crystal  symmetry  system  functional  remark  result  lab value
HfScN$_2$  P4/mmm, No. 123  1/1 superlattice  GGA-PBEsol  -  c-axis resistivity–mean free path product 10.64 10⁻¹⁶ Ω m²  -
B1 PbS  -  (001) plane strained biaxially by +1.2%  DFT-LDA  -  strain energy E$_s$ 3.421 meV atom⁻¹; mean biaxial stress (tension positive) 1.855 GPa  -
rhombohedral YOF  -  at 10 gigapascals  GGA-PBEsol  without LO-TO splitting  highest phonon wavenumber at q = 0 (without LO–TO splitting) 513 1/cm  -
Tl$_2$Ag$_3$InTe$_4$  P-3m1, No. 164  -  r2SCAN+rVV10  -  crystal density 7.47 g/cm3; formation energy ΔE$_{cp}$ relative to the most competing phases 41 meV atom⁻¹; cohesive energy 2.94 eV/atom; N(E$_F$) 0.02 per eV per atom  -
MgO  Fm-3m  -  PBEsol on HSE06 bands + spin-orbit coupling  -  isotropically averaged electron mobility μ$_e$ at 300 K 303.1 cm2/V·s  electron mobility 10 cm²/(V s) (rocksalt, 300 K, Hall mobility)
BiTaO$_4$  C2/c, No. 15  -  r²SCAN  -  crystal density 9.53 g/cm3; cohesive energy 5.99 eV/atom  BiTaO4 (phase not stated): density 9.149 g/cm³ (from XRD lattice parameters)
AuI  P4$_2$/ncm, No. 138  -  r²SCAN  -  crystal density 7.77 g/cm3; formation energy ΔE$_{cp}$ relative to the most competing phases -31 meV atom⁻¹; cohesive energy 2.43 eV/atom  density 8.25 g/cm³ (293 K, pycnometry), cohesive energy 117.4 kcal/mol (298 K)
Ho$_3$NSe$_3$  C2/c, No. 15  -  G0W0 from r2SCAN  4f levels left out  lowest direct E$_g$^QP (G0W0 from r2SCAN) 2.92 eV; r2SCAN-based G0W0 direct–fundamental gap difference 0.00 eV  -
ordered Sn$_{0.5}$Ge$_{0.5}$O$_2$  Cmmm, No. 65  -  rigid-ion Morse (force field)  -  atomic volume 10.6 Å3/atom  -
ordered Cs$_{0.5}$Rb$_{0.5}$Cl  P4/mmm, No. 123  -  GGA-PBEsol  -  computed minimum direct energy gap 4.775 eV  -
KO3Br  R3m  -  GGA-PBEsol  -  lowest zone-centre optic mode frequency (negative when imaginary) 99.34 1/cm  -
Ca4S3O  Pm-3m  -  PET-OMAD-S (machine-learned potential)  -  G$_{VRH}$ 45.77 GPa; aggregate Young's modulus Y (VRH) 111.8 GPa; highest Gamma-point phonon wavenumber of the calculated cell 299.5 1/cm; Poisson's ratio (Voigt–Reuss–Hill average) 0.221; polycrystalline longitudinal elastic wave velocity v$_l$ 6.797 km/s; v$_t$ (polycrystal) 4.069 km/s  -
Mg$_4$AgAu$_3$  Im-3m, No. 229  -  PET-OMAD-S (machine-learned potential)  -  formation enthalpy -0.51 eV/atom  -
KOsO$_3$  R-3, No. 148  -  r²SCAN  -  crystal density 6.21 g/cm3; formation energy ΔE$_{cp}$ relative to the most competing phases 74 meV atom⁻¹; cohesive energy 4.90 eV/atom  -
wurtzite BP  P63mc  +1% biaxial strain in the (0001) plane  GFN1-xTB (tight binding)  -  strain energy E$_s$ 3.119 meV atom⁻¹; mean biaxial stress (tension positive) 4.100 GPa  -
CaMgRhH$_6$  F-43m, No. 216  -  r²SCAN  -  α²F-weighted log-average phonon energy from r2SCAN 38.5 meV; clean-limit London penetration depth (r2SCAN) 92 nm; clean-limit coherence length (r2SCAN) 5 nm; r2SCAN superconducting gap anisotropy on the Fermi surface 9 %; electron–phonon coupling constant times mean square phonon energy in r2SCAN 8840 meV²; thermodynamic critical field H$_c$ at 0 K 504 mT  -
BaFePdAs$_2$  I4/mmm, No. 139  transition: Néel  PBE force theorem, Monte Carlo  -  AFM transition temperature T_N from force-theorem J$_{ij}$ 247 K  -
rock-salt ZrN  Fm-3m  at 10 GPa  DFT-LDA  without LO-TO splitting  highest phonon wavenumber at q = 0 (without LO–TO splitting) 547 1/cm  -
YMgFeCo  Pmma  -  r²SCAN  -  atomic volume 18.7 Å3/atom  -
NbS$_2$  P-3m1, No. 164  sheet, 4 layers thick  PBE+D3(BJ)  -  energy of cleavage 0.65 J/m2  -
LiBiSe$_2$  R-3m, No. 166  -  r2SCAN, of the electrons alone, at long wavelengths  -  birefringence Δn 0.573; refr. index 3.276  -
YPt$_2$Si$_2$  P4/nmm, No. 129  -  r²SCAN  -  net spin moment 0.00 Bohr magnetons per atom  -
Li$_2$CuVO$_4$  I-42m, No. 121  -  the Bethe-Salpeter equation (on r2SCAN's bands)  -  BSE-calculated electron–hole binding energy of the lowest-lying spin-singlet exciton 0.621 eV; splitting between the lowest singlet and the lowest bright exciton 113 meV; total oscillator strength of the lowest bright exciton 0.58 per nm³; energy of the lowest singlet exciton relative to the lowest triplet 37.9 meV  -
CuAu-I Ga$_{0.5}$Al$_{0.5}$As  -  -  HSE  -  computed lowest direct bandgap 1.91 eV  -
Mg$_2$Fe(CN)$_6$  P-31m, No. 162  -  r²SCAN  -  computed bandgap 4.49 eV  -
LaCoO3  P-1  -  r²SCAN  -  volume magnetization μ$_{0M}$ 0.41 T; ferromagnetic stabilization energy relative to the lowest competing magnetic order 18 meV per magnetic atom  LaCoO3 (phase not stated): saturation moment per atom 0.14 μB (film, 10 K, epitaxially strained on LSAT(111))
cubic InP  F-43m, No. 216  +2.4% [110] uniaxial strain, lateral dimensions fixed  GGA-PBE  doubtful: the gap is so narrow that the bands may be inverted  reciprocal of the direction-averaged inverse hole effective mass 0.097 m0  unstrained InP (F-43m): hole mass 0.56 m_e (300 K)
delta-HfN  -  +3% [001] uniaxial strain, lateral dimensions fixed  GGA-PBEsol  -  electrical resistivity at 300 K 13.2 uOhm cm  unstrained HfN (cubic, Fm-3m): resistivity 33 μΩ cm (298 K)
Co$_3$NiCu$_3$Zn  P-6m2, No. 187  at 8 gigapascals  PW91  -  computed bandgap 0.00 eV  -
Na$_2$Pd$_3$O$_4$  Immm, No. 71  -  HSE  -  computed lowest direct bandgap 2.01 eV  -
infinite-layer CaCuO$_2$  -  at 20 gigapascals  PBE+D3  -  average DOS within approximately ±0.2 eV of the Fermi level 0.170 states/eV per atom; ⟨v$_F$⟩ 6.721 10⁵ m/s  -
antifluorite Cl₆K₂Pt  Fm-3m  -  GGA-PBEsol  -  bulk modulus B 16 GPa  -